Simulation summary

[r²SCAN+rVV10] amorphous Si51B36Y13 oxide (remark: a learned potential made the glass): harmonic heat capacity at 100 K = 0.270 J g⁻¹ K⁻¹, harmonic heat capacity at 150 K = 0.404 J g⁻¹ K⁻¹, harmonic heat capacity at 200 K = 0.518 J g⁻¹ K⁻¹, harmonic heat capacity at 250 K = 0.614 J g⁻¹ K⁻¹, harmonic heat capacity at 300 K = 0.696 J g⁻¹ K⁻¹, harmonic heat capacity at 400 K = 0.823 J g⁻¹ K⁻¹
[r²SCAN+rVV10] non-crystalline Si25B75 (at.%, mass density 2.494 g cm⁻³) (remark: a learned potential made the glass): harmonic heat capacity at 500 K = 1.31 J g⁻¹ K⁻¹, harmonic heat capacity at 600 K = 1.40 J g⁻¹ K⁻¹